crystal	space group	theory	cell volume V (Z = 1) [Å³]	volume per atom [Å³]
copper aluminum ditelluride	P3m1	DFT (PBEsol)	108.2	27.05